Simulation summary

r2SCAN+rVV10 with HSE06 band edges gives tetragonal GeO2 (110) with a rhombohedral MoS2 (0001) overlayer a band offset VBM(MoS2) − VBM(GeO2) of 3.42 eV and a band offset CBM(MoS2) − CBM(GeO2) of 1.08 eV.
r2SCAN + spin-orbit coupling predicts that GaAlTeS (P3m1) has a valence-band spin-splitting energy of 0.00 meV, a conduction-band spin splitting of 0.00 meV and a conduction-band spin-splitting coefficient α of 0.06 eV Å.
r2SCAN predicts that La4CaSi3O13 (P63) has a vibrational Helmholtz energy A_vib at 50 K of 73 meV per atom, a vibrational Helmholtz energy A_vib at 100 K of 72 meV per atom, a vibrational Helmholtz energy A_vib at 200 K of 62 meV per atom, a vibrational Helmholtz energy A_vib at 298 K of 45 meV per atom, a vibrational Helmholtz energy A_vib at 600 K of -42 meV per atom and a vibrational Helmholtz energy A_vib at 1000 K of -212 meV per atom.
r2SCAN0 predicts that HgCd3S2Te2 (P3m1) (at 6 GPa) has a calculated band gap Eg of 1.50 eV.
r2SCAN gives FeZrSc (C2/m) a Sc-3d N(EF) per eV per Sc atom of 0.65, a Zr-4d N(EF) per eV per Zr atom of 0.94 and a Fe-3d N(EF) per eV per Fe atom of 0.47.
r2SCAN+U predicts that W2MnKO8 (C2/m) has a magnetic moment of 0.00 μB/atom.
HSE06 predicts that the lithium orthoplumbate(112) surface (Cmcm) (top layer Li, then 2 O, from the bulk band edges) has a CBM depth below vacuum of 3.94 eV.
r2SCAN gives In2Ag4CaBa (R-3m) a wavelength of the reflectance dip of 400 nm and a minimum reflectance of the dip of 35 %.
r2SCAN+rVV10 predicts that MgTlCs2Cl5 (Immm) has a Vzz(Mg) of 0.041 ×10²¹ V/m², a ηQ(Mg) of 0.45, a magnitude of e²qQ/h at the Mg site of 0.195 MHz and a highest ν_NQR(Mg) of 0.057 MHz.
r2SCAN predicts that Al2YN3 (Cmc21) has a nearest-neighbour bond length d(Al–N) of 1.87 Å and a nearest-neighbour bond length d(Y–N) of 2.26 Å.
time-dependent r2SCAN gives vanadium(II) sulfide (P63/mmc) an energy of the dominant peak in the electron energy-loss spectrum from time-dependent DFT of 22.4 eV.
r2SCAN predicts that NbTaK2O6 (Imm2) has a density ρ of 5.791 g/cm3, an average nearest-neighbor distance of 2.095 Å, a unit-cell parameter a of 5.676 Å, a length of lattice vector b of 7.959 Å, a lattice constant c of 5.688 Å and a mean interatomic distance between niobium and its 6 nearest neighbouring atoms of 2.007 Å.
HSE06 gives Sn3Te4 (R-3m) a calculated band gap Eg of 0.00 eV.
r2SCAN predicts that 2H-Co7La2 has a magnetic moment of 1.08 μB/atom. When it is measured, the saturation moment per atom is 0.733 μB.
r2SCAN gives Ru3CoMo4W2 (Amm2) a calculated band gap Eg of 0.00 eV.
r2SCAN predicts that AuAgS2 (C2/m) has a modulus of rigidity (G) of 12 GPa and an E-modulus of 33 GPa.
DD-r2SCANH with spin-orbit coupling predicts that ZnCa4O5 (I4) has a calculated band gap Eg of 6.17 eV.
r2SCAN+rVV10 gives 1L-WS2/1L-MoTe2 an interlayer adhesion energy of 17.43 meV/Å^2, an interlayer distance of 3.658 Å and a potential step due to the interface dipole of 0.056 eV.
PET-MAD-S 1.6 (machine-learned potential) gives SnGeSi4 (P3m1) ([0001] axis strained uniaxially by +1.6%) a minimum optical phonon frequency ω_min at the Γ point (imaginary modes negative) of 38.91 1/cm.
r2SCAN predicts that ScPd5 (P-62m) has a bulk modulus K of 166 GPa.
r2SCAN+U gives molybdenum(III) fluoride (R-3c) (remark: without scattering by spins) an a-axis lattice thermal conductivity κ_lat at 300 K (r2SCAN+U, phonon BTE) of 7.32 W/m-K, a lattice contribution to the thermal conductivity along b at 300 K (Peierls–Boltzmann equation, r2SCAN with a Hubbard U correction) of 7.32 W/m-K, a κph ∥ c (300 K, BTE, r2SCAN with Hubbard U) of 12.78 W/m-K, a phonon thermal conductivity κph in the direction where it is highest, from the Boltzmann equation with r2SCAN+U at 300 K of 12.78 W/m-K and a directionally averaged isotopically pure lattice thermal conductivity κ_lat at 300 K from the Boltzmann transport equation with r²SCAN+U of 9.21 W/m-K.
r2SCAN+rVV10 predicts that UPb2Cl8 (C2/m) has a magnetic moment of 0.18 μB/atom.
r2SCAN predicts that CaLi2 (Fd-3m) (remark: metallic, and in good metals electrons carry most of the heat) has an electronic heat conductivity λe at 300 K by the Wiedemann–Franz–Lorenz law of 95 W/m-K, a Pugh's ductility index (B/G) of 4.09, a longitudinal speed of sound of 4.46 km s⁻¹, a sound velocity vT (shear mode) of 1.91 km s⁻¹, a vm of 2.16 km s⁻¹, a θ_Debye of 211 K and a minimum lattice thermal conductivity of 0.49 W/m-K.
r2SCAN gives La3Pd2Au9 (Immm) an E_f of -0.70 eV/atom.
r2SCAN+rVV10 shifted to the HSE06 gap predicts that EuCsBrCl2 (P4/mbm) has an ordinary-ray index of refraction at a wavelength of 589 nm of 1.71 and a RI at 589 nm (along c) of 1.74.
r2SCAN+rVV10 shifted to the HSE06 gap predicts that Rb3Na2AuSb2 (R-3m) has a refractive index extrapolated to infinite wavelength of 2.72, an optical permittivity ε_opt of 7.39, a refractive index n (λ = 589 nm) of 3.75, a long-wavelength birefringence of 0.647, a birefringence at 589 nm of 1.447 and an optical absorption edge at 1 μm⁻¹ (direct transitions only) of 2.00 eV.
r2SCAN gives Fe10HfY (Pmmm) an E_f of 0.00 eV/atom.
PET-OMAD-S (machine-learned potential) predicts that Sn2Ge3Te5 (Immm) has a volume of 27.7 A^3/atom.
PBEsol + spin-orbit coupling predicts that Au5Ba (P6/mmm) has a ρ(300 K) of 29.0 uOhm cm.
r2SCAN+U gives CoLi3O3 (P-1) an E_f of -1.76 eV/atom.
r2SCAN predicts that ZnRhZr (P-62m) has a wavelength of the reflectance dip of 640 nm and a minimum reflectance of the dip of 47 %.
r2SCAN gives the CoFeSi2(021) surface (P21) an E_surf of 2.23 J/m2.